First-principles data

Formula; Space group; Theory; Result
ZrMoCN; No. 156; PBEsol; volume of the conventional unit cell (8 atoms) 90.66 Å³
Pd; -; r2SCAN; volume of the conventional unit cell (4 atoms) 59.65 Å³
Si₂CGe; No. 115; PBE+D3(BJ); "volume of the conventional unit cell (Z = 1) 59.69 Å³; volume per atom 14.92 Å³"
Ti₃SiO₈; No. 65; PBEsol; volume of the conventional unit cell (24 atoms) 233.0 Å³